KFeUSe₃ (Cmcm) by r2SCAN+rVV10 → magnetic moment 1.00 μB/formula unit
Ir₂CoPdSi₂ (P3m1) by r2SCAN+rVV10 (remark: another spin order may be lower) → magnetic moment 1.04 μB/formula unit
NO3Br (P21) by r2SCAN+D4 → magnetic moment 0.00 μB/formula unit
HgTe (P3221) by optB86b-vdW → magnetic moment 0.00 μB/formula unit
dysprosium vanadate (DyVO₄) (I4₁/a) by TM (remark: other calculations of this phase find no net moment) → magnetic moment 5.00 μB/formula unit
LaMn₂SiN (Cmcm) by N12 (remark: not the ground state) → magnetic moment 2.29 μB/formula unit
YCrAl3 (Pnma) by DFT (PBE) (remark: another spin order may be lower) → magnetic moment 2.33 μB/formula unit
NaAlTi7O16 (Pmm2) by B3LYP → magnetic moment 0.00 μB/formula unit
SrCaIrGaO₆ (Cm) by DFT (PBEsol) (remark: another spin order may be lower) → magnetic moment 1.70 μB/formula unit
Pd₅Te₂ (C2/m) by r2SCAN meta-GGA → magnetic moment 0.00 μB/formula unit
CoFe (R3̄m) by r2SCAN meta-GGA → magnetic moment 4.41 μB/formula unit
Sc₂ZrTiN₄ (R3̄m) by r2SCAN meta-GGA → magnetic moment 0.00 μB/formula unit
AuMnS₂ (P2/c) by AM05 (remark: another spin order may be lower) → magnetic moment 2.03 μB/formula unit
Mn₇As₃P (Amm2) by DFT (PBEsol) (remark: another spin order may be lower) → magnetic moment 14.81 μB/formula unit
TiW₁₅Rh₄₈ (Fmm2) by r2SCAN meta-GGA → magnetic moment 0.00 μB/formula unit
Li2CdGeO4 (I-42m) by r2SCAN meta-GGA → magnetic moment 0.00 μB/formula unit
K₃RuO₄ (P1̄) by r2SCAN meta-GGA → magnetic moment 3.00 μB/formula unit
LaRu₂Ge₂ (I4/mmm) by r2SCAN+rVV10 → magnetic moment 0.00 μB/formula unit
Hf2TiO5 (Cmc21) by r2SCAN meta-GGA (remark: another spin order may be lower) → magnetic moment 2.0 μB/formula unit
NbSCl (R3m) by PBE+D3 → magnetic moment 0.00 μB/formula unit
HfTiSnO6 (P42nm) by r2SCAN meta-GGA → magnetic moment 0.00 μB/formula unit
NaZn4Sb3 (P-6m2) by r2SCAN+rVV10 → magnetic moment 0.00 μB/formula unit
L10 FeNi by HSE03 → magnetic moment 3.6 μB/formula unit
Rb2Mo3O9(SeO3) (P31c) by r2SCAN meta-GGA → magnetic moment 0.00 μB/formula unit
NaHF2 (I4/mcm) by r2SCAN meta-GGA → magnetic moment 0.00 μB/formula unit
Mn₄GaAlC₂ (P6̄m2) by DFT (PBEsol) (remark: other calculations of this phase find no net moment) → magnetic moment 6.34 μB/formula unit
CePt2 (Fd-3m) by DFT (PBE) (remark: in its own antiferromagnetic order) → magnetic moment 0.00 μB/formula unit
Fe3C2 (Cmcm) by optPBE-vdW (remark: another spin order may be lower) → magnetic moment 3.77 μB/formula unit
Cs₃CuGe₄ (Cmcm) by r2SCAN meta-GGA → magnetic moment 0.00 μB/formula unit
RuNi₂Pt₂Pd (P4mm) by r2SCAN meta-GGA (remark: doubtful; another spin order may be lower) → magnetic moment 1.29 μB/formula unit
Y₃Rh₈Pd (R3m) by r2SCAN meta-GGA → magnetic moment 0.64 μB/formula unit
NiGa2O4 (Imma) by r2SCAN+U → magnetic moment 0.00 μB/formula unit